We ran r2SCAN+U shifted to the HSE06 gap on K4Fe2O5 (P21/c) and found that its onset of direct absorption at 1 per μm is 4.41 eV, its computed onset above band gap is 0.14 eV, its onset of direct absorption at 10 per μm is 4.50 eV, its direct absorption at 589 nm is 0.00 per μm and its efficiency of an ideal solar cell 0.5 μm thick by direct absorption is 0.0 %.
We ran r2SCAN on Ru4Nb3C6 (R-3m) and found that its density of states within about 0.4 eV of the Fermi level is 0.440 states/eV per atom.
We ran r2SCAN on Föppl-structure lithium peroxide and found that its shear modulus is 58 GPa and its Young's modulus is 140 GPa.
When Pb2ZrSnO6 (Pmm2) (+2% biaxial strain in the (001) plane) is calculated with WC, the volume is 14.6 Å³/atom.
When FeNiP (P-62m) ([11-20], [0001] shear strain component = +5.4%) is calculated with SevenNet-l3i5 (machine-learned potential) (remark: without LO-TO splitting), the highest zone-center phonon is 420 cm-1.
When Y2Ir2Sn (C2/c) is calculated with r2SCAN, the electrons per atom (filled shells, Sn 5p) is 2.9 and the band centre from the Fermi level (filled shells, Sn 5p) is -3.41 eV.
When Y4PtAg3 (Pmm2) is calculated with r2SCAN, the formation energy is -0.57 eV/atom.
When Y4Ge3S12 (R3c) is calculated with r2SCAN, the elastic constant (C11) is 69.4 GPa, the elastic constant (C12) is 51.5 GPa, the elastic constant (C13) is 41.2 GPa, the elastic constant (C33) is 108 GPa, the elastic constant (C44) is 24.3 GPa and the elastic constant (C14) is 4.9 GPa.
When KPbPuBr6 (P42nm) is calculated with r2SCAN+U, the sizes of spin moments (with spin-orbit coupling, Pu) is 4.65 μB and the net spin moment (with spin-orbit coupling) is 4.85 μB per formula unit.
When L12 Cu3Ag (Pm-3m) (for T = 600 K) is calculated with r2SCAN, the frequency below which heat is carried (50%) is 74 cm-1 and the frequency below which heat is carried (90%) is 154 cm-1.
We ran r2SCAN on CaLaCrTiO6 (Pc) and found that its lowest optical vibration at Γ is 92 cm⁻¹.
We ran HSE06 on CsLiNpO3 (Cmcm) and found that its computed band gap is 2.93 eV.
When Zr3PN (Cmcm) is calculated with r2SCAN, the interband ε2 (3 eV) is 10 and the interband ε2 (5 eV) is 8.3.
We ran r2SCAN+U on Bi2NiHfO6 (P21/c) and found that its electron effective mass is 1.00 m_e.
We ran r2SCAN on Na4Pa3NbN8 (R-3m) and found that its electron mass (in the ab plane) is 3.9 m_e and its electron mass (along c) is 5.6 m_e.
We ran r2SCAN+rVV10 shifted to the HSE06 gap on Na2MnThSe4 (P2/m) and found that its computed onset above band gap is 0.69 eV, its onset of direct absorption at 10 per μm is 3.48 eV, its direct absorption at 589 nm is 0.0052 per μm and its efficiency of an ideal solar cell 0.5 μm thick by direct absorption is 7.6 %.
When LiInGa2 (P4/mmm) is calculated with r2SCAN, the phonon-limited resistivity at 300 K along the best direction in r2SCAN is 10.24 μΩ cm, the ratio of the highest to the lowest resistivity by direction in r2SCAN is 1.02, the phonon-limited resistivity at 77 K by Ziman's formula in r2SCAN is 2.16 μΩ cm, the rise of the phonon-limited resistivity with temperature at 300 K in r2SCAN is 0.346 % per K, the Drude lifetime of the electrons at 300 K in r2SCAN is 5.1 fs and the plasma energy in r2SCAN is 9.65 eV.
When ordered Ta0.25Nb0.75As0.5P0.5 (Cm) (-3.6% (001) biaxial strain) is calculated with HSE06, the computed band gap is 0.00 eV.
When the NbN(100)/WSe2 monolayer contact is calculated with r2SCAN+rVV10 with HSE06 band edges (remark: this method failed a lab check: a barrier's change between two contacts, against spectra), the electron barrier is 0.327 eV and the hole barrier is 1.42 eV.
When Hg3Ga3SbAs2Te3 (Cm) is calculated with r2SCAN, the volume is 29.6 Å³/atom.
When the point defect V_F in niobium oxytrifluoride (NbOF3) (Cmcm) (on the 8g position, fractional coordinates 0.22, 0.29, 0.25) is calculated with r2SCAN+rVV10 with HSE06 band edges (remark: further charges may be stable), the transition level above valence band (+1/0) is 3.78 eV.
We ran r2SCAN with spin–orbit coupling on Y2CoAgC (P4/mmm) and found that its orbital moments (spins along c, Co) is 0.059 μB.
We ran r2SCAN on Co2Ni4In2BC (I4/mmm) (remark: without LO-TO splitting) and found that its highest zone-center phonon is 719 cm-1.
We ran r2SCAN+U on Cu2NiSnO4 (P2/m) and found that its highest phonon frequency is 741 cm-1, its highest longitudinal phonon frequency at gamma is 718 cm-1, its mean phonon frequency is 334 cm-1, its Debye temperature of the mean phonon frequency is 641 K, its widest phonon gap is 43 cm-1 and its zero point energy is 62.1 meV/atom.
When Rb5TlCl6 (C2/m) is calculated with r2SCAN+rVV10, the highest phonon frequency is 179 cm-1, the highest longitudinal phonon frequency at gamma is 179 cm-1, the mean phonon frequency is 94 cm-1, the Debye temperature of the mean phonon frequency is 180 K, the widest phonon gap is 0 cm-1 and the zero point energy is 17.4 meV/atom.
When the (111) face of B2 MgRh (outermost layer Mg, subsurface Rh) is calculated with r2SCAN, the work function is 3.57 eV.
We ran HSE06 on LaInO3 (P63/mmc) (-1.2% biaxial strain in the (0001) plane) and found that its lattice constant a is 3.777 Å, its lattice constant c is 12.51 Å, its density is 6.484 g/cm³, its mean distance to the nearest neighbour is 2.171 Å, its shortest distance from In to its first shell of neighbours is 2.087 Å and its longest distance from In to its first shell of neighbours is 2.181 Å.
We ran Boltzmann equation in r2SCAN on AlC2P (I-42d) (temperature: 300, grain: 20) and found that its mean lattice thermal conductivity at 300 K by the Boltzmann equation in r2SCAN is 235.72 W/(m K), its lattice thermal conductivity in its worst direction at 300 K by the Boltzmann equation in r2SCAN is 225.62 W/(m K), its ratio of the best direction's lattice thermal conductivity to the worst's at 300 K by the Boltzmann equation in r2SCAN is 1.07, its mean width of the phonons, as a share of their frequency, at 300 K by the Boltzmann equation in r2SCAN is 0.18 %, its share of the lattice thermal conductivity that is tunnelling between modes at 300 K by the Boltzmann equation in r2SCAN is 0.31 % and its mean lattice thermal conductivity in r2SCAN at 300 K in grains of 20 nm is 22.9 W/(m K).
We ran r2SCAN+rVV10 on Ba4PdI4 (C2/m) and found that its shear modulus is 5.9 GPa, its Young's modulus is 15.5 GPa, its Poisson ratio is 0.31, its density is 4.79 g/cm³, its hydrostatic bulk modulus is 12.8 GPa and its universal anisotropy index is 5.0.
When MgCo4P2 (P42/mnm) is calculated with r2SCAN, the states at the Fermi level is 0.58 per eV per atom.
When Mg2Cd2S3Se (R3m) is calculated with PET-OMat-S (machine-learned potential) (remark: without LO-TO splitting), the highest zone-center phonon is 358 cm-1.
When ordered Hg0.25Zn3.75Ga0.5Al0.5S4Cl3 (P-4) is calculated with r2SCAN+rVV10, the density is 3.66 g/cm³, the energy above competing phases is 29 meV/atom and the cohesive energy is 3.31 eV/atom.